rhombohedral magnesium cobalt oxide MgCoO<sub>2</sub> (No. 166) by LDA -> unit-cell volume (hexagonal axes, 12 atoms) 106.9 Å³, volume per atom 8.906 Å³
HfTiGe (P4/nmm) by PET-OMAD-S (machine-learned potential) -> unit-cell volume (6 atoms) 103.5 Å³
BaZnO2 (Cmcm) by r2SCAN -> unit-cell volume 247.8 Å³, number of atoms in the cell 16
hexagonal lanthanum yttrium chloride LaYCl<sub>6</sub> (No. 174) by r2SCAN -> unit-cell volume (8 atoms) 202.8 Å³
cubic copper oxide Cu<sub>5</sub>O<sub>8</sub> (No. 216) by MACE-MPA-0 (machine-learned potential) -> unit-cell volume (52 atoms) 565.4 Å³
Ga7Al3 (C2/m) by r2SCAN -> unit-cell volume 340.2 Å³, number of atoms in the cell 20
monoclinic titanium osmium sulfide Ti<sub>15</sub>OsS<sub>32</sub> (No. 12) by r2SCANh -> unit-cell volume 1876 Å³, number of atoms in the cell 96, volume per atom 19.54 Å³
Sr2CuO3 (Immm) by SevenNet-l3i5 (machine-learned potential) -> unit-cell volume 178.8 Å³, number of formula units Z 2
orthorhombic Cd<sub>3</sub>Hg<sub>2</sub>S<sub>4</sub>Te (No. 44) by r2SCAN+D4 -> unit-cell volume 541.3 Å³, number of atoms in the cell 20, volume per atom 27.07 Å³
RhCo4Ni2 (R3m) by PET-OMat-S (machine-learned potential) -> unit-cell volume (hexagonal axes) 239.9 Å³, number of formula units Z 3
orthorhombic potassium copper niobium sulfide KCu<sub>2</sub>NbS<sub>4</sub> (No. 40) by r2SCAN -> unit-cell volume (32 atoms) 755.2 Å³
rhombohedral Sc<sub>5</sub>CuSe<sub>6</sub>S<sub>2</sub> (No. 160) by r2SCAN -> unit-cell volume (hexagonal axes, 42 atoms) 987.3 Å³
tetragonal AgIn<sub>3</sub>As<sub>2</sub>Se<sub>2</sub> (No. 115) by r2SCAN+rVV10 -> unit-cell volume 223.1 Å³, number of formula units Z 1, volume per atom 27.89 Å³
tetragonal ordered Zn<sub>0.5</sub>Cd<sub>0.5</sub>Te (No. 115) by PBEsol -> unit-cell volume (4 atoms) 123.9 Å³
monoclinic La-Hf-Cu-In compound LaHf<sub>2</sub>Cu<sub>3</sub>In<sub>6</sub> (No. 12) by PBEsol -> unit-cell volume 484.9 Å³, number of formula units Z 2
tetragonal In-Al compound InAl<sub>2</sub> (No. 139) by PBE -> unit-cell volume (6 atoms) 121.0 Å³
CsCrO3F (Cc) by r2SCAN -> unit-cell volume 468.7 Å³, number of atoms in the cell 24
orthorhombic Nb-Ta-Ru compound NbTaRu<sub>4</sub> (No. 38) by PBEsol -> unit-cell volume 180.7 Å³, number of formula units Z 2
ScInS3 (Cmc21) by HSE06+D3 -> unit-cell volume 446.8 Å³, number of atoms in the cell 20
ZrCuSi (P4/nmm) by r2SCAN -> unit-cell volume 93.48 Å³, number of formula units Z 2
trigonal strontium magnesium zinc fluoride SrMgZnF<sub>6</sub> (No. 163) by r2SCAN -> unit-cell volume 249.8 Å³, number of formula units Z 2
monoclinic zinc cadmium magnesium oxide ZnCdMg<sub>4</sub>O<sub>6</sub> (No. 8) by PBE -> unit-cell volume (24 atoms) 323.6 Å³, volume per atom 13.48 Å³
monoclinic chromium fluoride CrF<sub>2</sub> (No. 14) by revTPSS -> unit-cell volume 80.10 Å³, number of atoms in the cell 6
monoclinic C<sub>8</sub>H<sub>10</sub>N<sub>2</sub> (No. 14) by PET-MAD-S 1.6+D3(BJ) (machine-learned potential) -> unit-cell volume 353.6 Å³, number of formula units Z 2, volume per atom 8.840 Å³
Hf3Zr3PtCu (R3) by r2SCAN+rVV10 -> unit-cell volume (hexagonal axes, 24 atoms) 469.4 Å³
tetragonal cesium aluminum hydride CsAlH<sub>4</sub> (No. 119) by PBE (remark: doubtful) -> unit-cell volume (Z = 2) 240.8 Å³
tetragonal Nb-Rh-Ir compound Nb<sub>5</sub>RhIr<sub>4</sub> (No. 123) by r2SCAN -> unit-cell volume (10 atoms) 158.0 Å³, volume per atom 15.80 Å³
scheelite LuNbO4 (I41/a) by HSE06 -> unit-cell volume 287.7 Å³, number of atoms in the cell 24
tetragonal uranium ruthenium carbide U<sub>2</sub>RuC<sub>2</sub> (No. 139) by r2SCAN -> unit-cell volume (Z = 2) 149.0 Å³
orthorhombic Mo<sub>3</sub>CAs (No. 63) by r2SCAN -> unit-cell volume 272.8 Å³, number of atoms in the cell 20
Hg2Cd4SeTe5 (P3m1) by r2SCAN -> unit-cell volume (12 atoms) 412.1 Å³
Cs2AgAlF6 (R-3m) by r2SCAN -> unit-cell volume (hexagonal axes, 60 atoms) 1042 Å³